Computed values

Compound  Space group  Theory  Remark  Result
Ni20Pd3B6  Fm-3m, no. 225  DFT-PBEsol  -  volume of the unit cell 1137 Å³; number of atoms in the cell 116; volume per atom 9.800 Å³
Cs2Pa2S5  Cmce, no. 64  r2SCAN+rVV10  -  volume of the unit cell 982.8 Å³; number of atoms in the cell 36; volume per atom 27.30 Å³
Ru3Cu  P-6m2, no. 187  PET-OMAD-S (machine-learned potential)  -  volume of the unit cell 52.14 Å³; number of atoms in the cell 4; volume per atom 13.03 Å³
Ba2PtAg  Amm2  DFT-r2SCAN  -  volume of the unit cell 259.0 Å³; number of formula units Z 2; volume per atom 32.37 Å³
CaPbF6  Fm-3m, no. 225  DFT (LDA)  -  volume of the unit cell (32 atoms) 612.3 Å³
WMoAgAl5  P4/mmm, no. 123  PET-OMat-S (machine-learned potential)  -  volume of the unit cell 124.9 Å³; number of atoms in the cell 8; volume per atom 15.61 Å³
Sr2HgSn  P4/mmm, no. 123  DFT-PBEsol  -  volume of the unit cell (4 atoms) 125.1 Å³
BaSrW2O8  I-4m2  DFT-PBEsol  -  volume of the unit cell (24 atoms) 428.2 Å³; volume per atom 17.84 Å³
PbSnGeBr6  P42nm, no. 102  r2SCAN+rVV10  -  volume of the unit cell 617.6 Å³; number of atoms in the cell 18
Pt2Cu3  I4/mmm  EAM (force field)  doubtful: it relaxed to a cell whose proportions differ from the given one's by over 8%  volume of the unit cell 124.5 Å³; number of formula units Z 2; volume per atom 12.45 Å³
ScBSb2  Pmma, no. 51  DFT (LDA)  -  volume of the unit cell 166.6 Å³; number of atoms in the cell 8; volume per atom 20.83 Å³
HgBrF  P4/nmm, no. 129  r2SCAN+rVV10  -  volume of the unit cell 116.6 Å³; number of atoms in the cell 6; volume per atom 19.44 Å³
Ru4SiPd  P-6m2, no. 187  SevenNet-l3i5 (machine-learned potential)  -  volume of the unit cell (Z = 1) 84.09 Å³; volume per atom 14.02 Å³
Ba3Zr2TiO9  P4/mmm, no. 123  rigid-ion Morse (force field)  -  volume of the unit cell (Z = 1) 212.5 Å³
inverse perovskite Ba3GeO  Pnma, no. 62  DFT-PBEsol  -  volume of the unit cell 595.8 Å³; number of atoms in the cell 20; volume per atom 29.79 Å³
HgIn4As4Te  R3m  SOGGA  -  volume of the unit cell (hexagonal axes, 30 atoms) 872.5 Å³
LaPd2Ga  P63/mmc, no. 194  r2SCAN+D3(BJ)-ATM  -  volume of the unit cell (8 atoms) 162.7 Å³
SrH4O2BrCl  Cm, no. 8  DFT-r2SCAN  -  volume of the unit cell 325.7 Å³; number of atoms in the cell 18
CrCo3C3  P63/mmc, no. 194  DFT-PBE  -  volume of the unit cell (14 atoms) 126.3 Å³
SnPb3S4  Pm  rev-vdW-DF2  -  volume of the unit cell 208.8 Å³; number of formula units Z 1
GaSc4N5  I-4, no. 82  HISS  -  volume of the unit cell 273.2 Å³; number of formula units Z 2
wurtzite ZnSe  P63mc, no. 186  Stillinger-Weber (force field)  -  volume of the unit cell (Z = 2) 91.09 Å³; volume per atom 22.77 Å³
NaCaNi2F7  Imma  PBE+U  -  volume of the unit cell 560.1 Å³; number of atoms in the cell 44
Ba4IrO7  Pc, no. 7  DFT-r2SCAN  -  volume of the unit cell (24 atoms) 410.9 Å³